Q: What does r2SCAN+rVV10 give for Ga(NH2)F2 [Cmc21, no. 36]?
A: The net moment is 0.00 μB/formula unit.

Q: What does DFT-HSE06 give for AlSiCN [Pmn21]?
A: The net moment is 0.00 μB/formula unit.

Q: What does DFT (LDA) give for intermetallic LaNi2Ga2 [I4/mmm, no. 139]?
A: The net moment is 0.00 μB/formula unit.

Q: What does DFT (LDA) give for CeGaO3 (cerium gallate) [Pm-3m, no. 221] (remark: another spin order may be lower)?
A: The net moment is 1.0 μB/formula unit.

Task: estimate the WC result for the indium vanadium oxide InVO3 [R3c, no. 161].
Answer: net moment 1.97 μB/formula unit

Q: What does DFT-r2SCAN give for CsAlMnO4 [Imm2] (remark: another spin order may be lower)?
A: The net moment is 3.00 μB/formula unit.

Q: What does DFT-r2SCAN give for the strontium magnesium titanium oxide SrMgTiO4 [C2/m, no. 12]?
A: The net moment is 0.00 μB/formula unit.

Q: What does DFT-r2SCAN give for the hafnium zirconium carbide HfZr3C4 [Cmmm, no. 65]?
A: The net moment is 0.00 μB/formula unit.

Q: What does DFT-r2SCAN give for the molybdenum gallium silicide Mo3GaSi5 [Fmm2, no. 42]?
A: The net moment is 0.00 μB/formula unit.

Q: What does r2SCAN+rVV10 give for KMg(OH)3 [R3, no. 146]?
A: The net moment is 0.00 μB/formula unit.

Task: estimate the r2SCAN+rVV10 result for the sodium magnesium nitride NaMgN [P-6m2, no. 187].
Answer: net moment 0.00 μB/formula unit

Task: estimate the r2SCAN+U+rVV10 result for KCoRuCl6 [C2].
Answer: net moment 0.00 μB/formula unit

Q: What does DFT-r2SCAN give for the titanium vanadium sulfide TiVS3 [P21/m, no. 11]?
A: The net moment is 0.00 μB/formula unit.

Task: estimate the r2SCAN+rVV10 result for Sc4Mn4Si3Ge [Pm, no. 6] (remark: another spin order may be lower).
Answer: net moment 13.49 μB/formula unit

Task: estimate the DFT-r2SCAN result for BaSiN2 [Cmce, no. 64].
Answer: net moment 0.00 μB/formula unit

Q: What does DFT-r2SCAN give for intermetallic Fe2Ni3Pd4 [C2/m, no. 12]?
A: The net moment is 9.91 μB/formula unit.